DFT results

SnCuO2 in Imma by DFT (PBE) (remark: not the ground state) → magnetic moment 0.72 μB per formula unit
Cu2NaSbS4 in I-42m by r2SCAN meta-GGA → total spin moment 0.00 μB per formula unit
BiYO4 in P42_12 by HSE06+D3 → total magnetic moment 0.00 μB/formula unit
Hf4N in Pmna by r2SCAN meta-GGA → net magnetic moment 0.00 μB per formula unit
Be2MoB in R-3m by DFT (PBE) → magnetic moment 0.00 μB per formula unit
AlPt2GdSi in P4/nmm by r2SCAN meta-GGA → net magnetic moment 0.00 μB/formula unit
AlCd2SbSe2 in Imm2 by HSE06 hybrid DFT → magnetic moment per formula unit 0.00 μB
MnOs4Co2Pd in I4/mmm by HSEsol (remark: doubtful: it relaxed to a cell whose proportions differ from the given one's by over 8%; another spin order may be lower) → magnetic moment per formula unit 8.26 μB
CdHgSr in P6_3/mmc by r2SCAN meta-GGA → net magnetic moment per f.u. 0.00 μB
Ti2Ge3 in Cmce by r2SCAN meta-GGA → total magnetic moment 0.00 μB/formula unit
Sn2RuAc in Cmcm by r2SCAN meta-GGA → magnetic moment 0.00 μB/formula unit
SnLu2Te4 in C2/c by r2SCAN+rVV10 → total spin moment 0.00 μB/formula unit
Al3Pd4Sc in R-3m by r2SCAN meta-GGA → total spin moment 0.00 μB per formula unit
Ru7Zr4Ge6 in Im-3m by r2SCAN meta-GGA → magnetic moment per formula unit 0.00 μB
ZnCa2H2 in I4/mmm by r2SCAN+rVV10 → net magnetic moment per f.u. 0.00 μB
Fe2YGeC in Cmcm by r2SCAN meta-GGA → magnetic moment per formula unit 0.00 μB
Pa2W2O11 in C2/m by r2SCAN meta-GGA → net magnetic moment 0.00 μB/formula unit
RhEuSi in P4/nmm by optPBE-vdW (remark: other calculations of this phase find no net moment) → total magnetic moment 7.19 μB/formula unit
MoK3S3 in P-62m by r2SCAN+rVV10 → net moment 0.00 μB/formula unit
SnCdTeO6 in P312 by r2SCAN+rVV10 → total magnetic moment per formula unit 0.00 μB
Al6CaSrLi2N8 in P4_2/m by r2SCAN meta-GGA → total spin moment 0.00 μB/formula unit
Heusler GaVCo2 by optB86b-vdW → magnetic moment per formula unit 2.0 μB
CuBi2CrO6 in C2/m by r2SCAN meta-GGA (remark: another spin order may be lower) → net magnetic moment 3.0 μB per formula unit
HgAg2SiSe3S in Cm by r2SCAN+rVV10 → magnetic moment 0.00 μB/formula unit